Nb2MgPb3O9 in #164 (gap: HSE06, wavelength: 589, thickness: 500) was studied in PBE with spin-orbit coupling, by independent particles and with the shift to HSE06's gap, at 589 nm, where its refractive index at 589 nm including spin-orbit coupling (for photon energies below the direct gap) equals 2.72 and its SOC-included birefringence at 589 nm (if the photon energy is less than the direct gap) equals 0.067.